NiPtCuAl3 (space group Pmm2) by r²SCAN -> density of states within about 0.2 eV of the Fermi energy 0.397 states/eV per atom
Mg2Pd9Zn (space group P4/mmm) by r²SCAN -> heat of formation -0.4 eV per atom